First-principles data

| Formula | Symmetry | Functional | Reflectivity at 450 nm [%] | Reflectivity at 550 nm [%] | Reflectivity at 633 nm [%] | Reflectivity at 650 nm [%] |
|---|---|---|---|---|---|---|
| Mg2Rh5SiP2 | P4/mbm | DFT-r2SCAN | 47 | 50 | 50 | 51 |